Formula	Space group	Case	Functional	Remark	Solution energy referenced to the solute's elemental chemical potential [eV]
Y5Si4	Pnma	isolated Zr impurity	r2SCAN meta-GGA	it replaces Y; with a chemical potential of -0.44 eV for the replaced atom	-0.51